Computed values

Q: What does r2SCAN give for La₂TeO₆ [P2₁/c, no. 14]?
A: The formation enthalpy is -2.7 eV/atom.

Task: estimate the vdW-DF-cx result for Sc₂Pt₂Al [Immm, no. 71].
Answer: formation enthalpy -1.1 eV/atom

Task: estimate the r²SCAN+rVV10 result for RbNaReBr6 [P-31c].
Answer: formation enthalpy -1.1 eV/atom

Task: estimate the SevenNet-l3i5 (machine-learned potential) result for Pt₂BiSbAs₂ [P2₁, no. 4].
Answer: formation enthalpy -0.4 eV/atom

Task: estimate the HSEsol result for Ge38Sb7NI8 [R3].
Answer: formation enthalpy -0.1 eV/atom

Q: What does r2SCAN give for Y₃Fe₄B₄H₂ [I4/mmm, no. 139]?
A: The formation enthalpy is -0.5 eV/atom.

Task: estimate the r2SCAN result for ordered Ta₀.₇₅Nb₀.₂₅VO₅ [Pm, no. 6].
Answer: formation enthalpy -2.8 eV/atom

Q: What does HSE06 give for Ga4SnS7 [Pc]?
A: The formation enthalpy is -0.8 eV/atom.

Q: What does vdW-DF3-opt2 give for InPS₄ [I-4, no. 82]?
A: The formation enthalpy is -0.4 eV/atom.

Task: estimate the AM05 result for Li₂PbSnS₂Se₂ [P2, no. 3] (P2 chemical order, 44% hetero-pairs) (remark: doubtful: it includes the strain energy of another functional's geometry).
Answer: formation enthalpy -0.7 eV/atom

Q: What does r2SCAN give for ScHfNiIr [F-43m, no. 216]?
A: The formation enthalpy is -0.8 eV/atom.

Task: estimate the optB88-vdW result for TlCl [Pm-3m, no. 221].
Answer: formation enthalpy -1.2 eV/atom
In the lab, it shows a formation enthalpy of -204.1 kJ/mol (298 K).

Task: estimate the r²SCANh result for ordered Mg₀.₅Hg₀.₅SiAs₂ [I-4, no. 82].
Answer: formation enthalpy -0.3 eV/atom

Q: What does r2SCAN give for Sr3Ce2NpN6 [C2/m]?
A: The formation enthalpy is -1.4 eV/atom.

Q: What does r2SCAN give for LiGaS2 [I-42d]?
A: The formation enthalpy is -1.2 eV/atom.

Task: estimate the r2SCAN result for AcTlSe2 [R-3m].
Answer: formation enthalpy -1.7 eV/atom